{"formula": "LaY₂Pt", "sg": "No. 62", "xc": "r2SCAN", "states at Fermi level with spin-orbit coupling [per eV per atom]": 0.86, "cohesive energy with spin-orbit coupling [eV/atom]": 5.01}
{"formula": "Co₂Mn₃Sn(PO₄)₆", "sg": "No. 1", "xc": "r²SCAN+U", "calculated least direct gap [eV]": 1.20, "calculated band gap with spin-orbit coupling [eV]": 0.67}
{"formula": "CrCoRu", "sg": "No. 11", "xc": "r2SCAN", "magnetic moment [μB per atom]": 0.08}
{"formula": "NiTe", "sg": "P4/nmm", "xc": "r²SCAN+rVV10", "largest atomic moment [μB]": 0.47, "magnetisation [T]": 0.00, "size of the spin polarisation at Fermi level [%]": 0.00, "lead of parallel spins over the best other order [meV per magnetic atom]": -9}
{"formula": "rutile RuO₂", "case": "evaluated at temperature T = 600 K", "xc": "r2SCAN", "median free path (heat carriers) [nm]": 39, "median speed (heat carriers) [km/s]": 4.2, "median lifetime (heat carriers) [ps]": 7.7}
{"formula": "CdBeS₂", "sg": "No. 115", "xc": "r2SCAN", "rms displacement along one axis at 298 K (Cd) [Å]": 0.108, "rms displacement along one axis at 298 K (Be) [Å]": 0.103, "rms displacement along one axis at 298 K (S) [Å]": 0.091}
{"formula": "Sc₄IrCoPt₂", "sg": "No. 166", "xc": "vdW-DF2", "magnetic moment [μB per atom]": 0.08}
{"formula": "C12H10Cl2HgN2", "sg": "P-1", "xc": "r²SCAN+rVV10", "energy above hull [meV/atom]": 258, "cohesive energy [eV/atom]": 4.85, "density [g/cm³]": 2.52, "formation energy with spin-orbit coupling [eV/atom]": -0.079}
{"formula": "ScZrAg", "sg": "No. 63", "xc": "r2SCAN", "interband ε2 (3 eV)": 13, "interband ε2 (5 eV)": 5.7}
{"formula": "Sc₆GaP₂S₃", "sg": "No. 12", "xc": "r2SCAN", "plasma frequency [eV]": 3.29, "rms Fermi velocity [×10⁵ m/s]": 5.28, "resistivity times mean free path [×10⁻¹⁶ Ω m²]": 24.9, "lowest plasma frequency [eV]": 3.04, "highest plasma frequency [eV]": 3.47, "resistivity times mean free path along best axis [×10⁻¹⁶ Ω m²]": 22.2}
{"formula": "hexagonal CsMgCl₃", "xc": "HSE06", "lowest optical phonon at the zone centre (negative if imaginary) [cm⁻¹]": 32.37}
{"formula": "In2TeSe", "sg": "P-6m2", "case": "holes", "xc": "HSE06 + spin-orbit coupling", "Seebeck coefficient at 900 K (doping 1e+18 per cm³) [μV/K]": 276, "Seebeck coefficient at 900 K (doping 1e+19 per cm³) [μV/K]": 327, "Seebeck coefficient at 900 K (doping 1e+20 per cm³) [μV/K]": 152}